First-principles data

Q: What does r²SCAN with HSE06 band edges give for a nitrogen substitutional on selenium in Sr2Zn2O2SeS [P3m1] (in the growth that favours it most) (remark: further charges may be stable)?
A: The formation energy with Fermi level at valence band top (charge 0) is 2.62 eV and the formation energy with Fermi level at valence band top (charge -1) is 3.59 eV.

Task: estimate the r2SCAN meta-GGA result for MgIrAl2 [Cmcm] (remark: metallic, and in good metals electrons carry most of the heat).
Answer: bulk over shear modulus 2.46, longitudinal sound speed 4.74 km/s, transverse sound speed 2.43 km/s, mean sound speed 2.73 km/s, Debye temperature 316 K and minimum lattice thermal conductivity 0.81 W/(m K)

Q: What does r2SCAN meta-GGA give for ZnGaON [Pmc21]?
A: The mean phonon frequency (Zn) is 182 cm-1, the mean phonon frequency (Ga) is 240 cm-1, the mean phonon frequency (O) is 447 cm-1 and the mean phonon frequency (N) is 591 cm-1.

Task: estimate the r2SCAN meta-GGA result for Sr2SnSe3F2 [Pnma] (at 300 K).
Answer: frequency below which heat is carried (50%) 36 cm-1 and frequency below which heat is carried (90%) 200 cm-1

Task: estimate the r2SCAN meta-GGA result for Sc6IrP2 [P-62m].
Answer: interband ε2 (3 eV) 8.1 and interband ε2 (5 eV) 8.5

Q: What does r2SCAN meta-GGA give for Hf3TaC2As2 [P3m1]?
A: The states at the Fermi level per eV per atom of its element (Hf 5d) is 0.54, the states at the Fermi level per eV per atom of its element (Ta 5d) is 0.80, the states at the Fermi level per eV per atom of its element (C 2p) is 0.082, the states at the Fermi level per eV per atom of its element (As 4s) is 0.014 and the states at the Fermi level per eV per atom of its element (As 4p) is 0.21.

Q: What does r²SCAN+rVV10 give for melt-quenched amorphous germanium-silicon-tellurium-selenium (5 at.% Ge, 15 at.% Si, 45 at.% Te and 35 at.% Se) (remark: a learned potential made the glass; the alloy has partly unmixed)?
A: The density is 4.55 g/cm³.

Task: estimate the r²SCAN+U result for CsInPu2Cl8 [P2/m].
Answer: energy above hull 73 meV/atom and density 3.91 g/cm³